Calculated properties

| compound | symmetry | method | remark | result |
|---|---|---|---|---|
| L12 TiCo3 | Pm-3m | PBEsol | - | density of states within about 0.2 eV of the Fermi level 1.317 states/eV per atom; mean Fermi velocity 2.283 10⁵ m/s; spin polarisation near the Fermi level -45.12 %; largest spin moment on one atom 0.988 μB |
| Ca2IrO4 | I4/mmm | r²SCAN+D3(BJ) | doubtful: the cells may be in different spin or electronic states, so their differences needn't come from the stated change | density of states within about 0.2 eV of the Fermi level 0.480 states/eV per atom |
| Zr2VIn | P4/mmm | PBEsol | - | density of states within about 0.2 eV of the Fermi level 1.177 states/eV per atom; mean Fermi velocity 2.571 10⁵ m/s; shear modulus (Hill average) 36.69 GPa; Young's modulus (Hill average) 99.37 GPa; elastic constant C11 158.4 GPa; elastic constant C12 97.47 GPa |
| CdGeAs2 | P-4m2 | LDA | - | density of states within about 0.2 eV of the Fermi level 0.165 states/eV per atom; mean Fermi velocity 4.142 10⁵ m/s |